First-principles data

[PBEsol] Na2AgAl3O6 (space group C2/c): conventional cell volume = 473.8 Å³, number of atoms in the cell = 48
[r2SCAN] cubic MoSi (space group P213, cubic): unit cell volume (8 atoms) = 114.8 Å³
[SevenNet-0 (machine-learned potential)] Bi4AsO4Br (space group C2/m): volume of the unit cell = 392.2 Å³, number of atoms in the cell = 20
[PET-OMAD-S (machine-learned potential)] α-tungsten silicide: volume of the unit cell = 80.26 Å³, number of formula units Z = 2
[PBE] rhombohedral Au4NaSb2 (space group R-3m, rhombohedral): conventional cell volume (hexagonal axes) = 491.9 Å³, number of formula units Z = 3, volume per atom = 23.42 Å³
[r2SCAN] monoclinic Ti5N6 (space group C2/m, monoclinic): conventional cell volume = 220.9 Å³, number of atoms in the cell = 22, volume per atom = 10.04 Å³
[r2SCAN+rVV10] monoclinic molybdenum(IV) telluride (space group C2/m, monoclinic): unit cell volume (12 atoms) = 314.7 Å³, volume per atom = 26.23 Å³
[r2SCAN+rVV10] trigonal TaHf4Se5Te5 (space group P3m1, trigonal): volume of the unit cell (Z = 1) = 410.4 Å³
[r2SCAN] rhombohedral Y2CTe (space group R-3m, rhombohedral): unit cell volume (hexagonal axes) = 268.9 Å³, number of formula units Z = 3, volume per atom = 22.41 Å³
[PBE+D3(BJ)] CrN (space group I4/mmm): volume of the conventional unit cell (Z = 4) = 74.28 Å³, volume per atom = 9.285 Å³
[PBE+D3(BJ)] tetragonal magnesium metagermanate (space group P4mm, tetragonal): cell volume V (5 atoms) = 57.01 Å³
[PBEsol] monoclinic CoGeF4 (space group C2/c, monoclinic): unit cell volume (Z = 4) = 302.4 Å³